First-principles data

1. double perovskite RuYbSr2O6: r²SCAN mean Bader basin volume (Sr) 16.3 Å³, mean Bader basin volume (Yb) 11.6 Å³, mean Bader basin volume (Ru) 9.7 Å³, mean Bader basin volume (O) 13.3 Å³
2. PbFCl-type neodymium oxychloride, oxygen self-interstitial (O_i), optimal growth conditions for forming the defect: r2SCAN with HSE06 band edges formation energy with Fermi level at valence band top (charge +2) 1.24 eV, formation energy with Fermi level at valence band top (charge +1) 2.66 eV, formation energy with Fermi level at valence band top (charge 0) 2.63 eV, formation energy with Fermi level at valence band top (charge -1) 5.80 eV, formation energy with Fermi level at valence band top (charge -2) 9.18 eV
3. VSnCaF6 (P-31c, No. 163): HSE computed least direct gap 2.91 eV, computed band gap with spin-orbit coupling 2.83 eV
4. C16H8S4Se4 (P-1, No. 2): r2SCAN+rVV10 electron density of states mass 2.5 m_e, effective density of conduction states at 300 K 9.9e+19 per cm³, distance to the next conduction band 0.08 eV, hole mass 4.5 m_e, hole density of states mass 5.7 m_e, effective density of valence states at 300 K 3.4e+20 per cm³
5. CdCeBr6 (C2/m, No. 12): r2SCAN+rVV10 volume 32.3 Å³/atom
6. Be0.933V0.067Se (F-43m, No. 216), randomly mixed alloy: r²SCAN mixing energy 27.3 meV/atom, interaction parameter 0.876 eV per shared site, net spin moment 0.10 μB/atom, density 4.26 g/cm³, volume above Vegard's law 0.5 %
7. BiY6Se4 (Cmcm, No. 63): r2SCAN+rVV10 mean Bader basin volume (Y) 18.5 Å³, mean Bader basin volume (Bi) 44.9 Å³, mean Bader basin volume (Se) 31.2 Å³
8. Al4Ga3N7 (R3m, No. 160): OFR2 computed smallest direct gap 2.642 eV
9. a-Al0.5Ti0.5O1.5N0.17/3C-SiC stack: dielectric-dependent PBE0 (remark: a learned potential made the glass; this method failed its lab check) computed insulator gap 4.872 eV
10. CuCeCsS3 (Cmcm, No. 63), temperature: 300 K: r2SCAN+rVV10 median speed (heat carriers along the worst direction) 1.3 km/s, median lifetime (heat carriers along the worst direction) 16 ps
11. CdAg2SiSe3S (Cm, No. 8), cadmium-site cobalt (Co_Cd), optimal growth conditions for forming the defect: r2SCAN+rVV10 with HSE06 band edges (remark: further charges may be stable) formation energy with Fermi level in mid gap 0.53 eV
12. Ga2MgCa4 (R-3m, No. 166): r²SCAN (remark: metallic, and in good metals electrons carry most of the heat) bulk over shear modulus 2.20, longitudinal sound speed 4.33 km/s, transverse sound speed 2.30 km/s, mean sound speed 2.57 km/s, Debye temperature 250 K, minimum lattice thermal conductivity 0.53 W/(m K)